Simulation summary

Calculations on BNiRh [F-43m, No. 216] with r2SCAN yield a reflectance (450 nm) of 47 %, a reflectance (550 nm) of 55 %, a reflectance (633 nm) of 67 % and a reflectance (650 nm) of 67 %.